## V2RhPt (Cmmm, no. 65)
PBEsol results
unit cell volume (8 atoms): 108.5 Å³
volume per atom: 13.56 Å³

## NiTiWO6 (P4_2nm, no. 102)
r²SCAN+U results
cell volume V (18 atoms): 192.2 Å³
volume per atom: 10.68 Å³

## C6H2O4Cl2 (P2_1/c, no. 14)
r²SCAN+D4 results
cell volume V (Z = 2): 341.9 Å³

## SrPd3PtAg (R3m, no. 160)
PET-OMAD-S (machine-learned potential) results
unit cell volume (hexagonal axes): 321.6 Å³
number of atoms in the cell: 18

## GaAl3AsSb3 (Amm2, no. 38)
rev-vdW-DF2 results
volume of the unit cell (16 atoms): 456.9 Å³

## Al8AsPSb6 (Amm2, no. 38)
r²SCAN results
cell volume (32 atoms): 875.9 Å³

## zinc blende InSb (F-43m, no. 216)
PBE results
conventional cell volume: 291.7 Å³
number of formula units Z: 4

## CaB2O4 (P6_3, no. 173)
r²SCAN results
volume of the conventional unit cell (56 atoms): 500.6 Å³
volume per atom: 8.940 Å³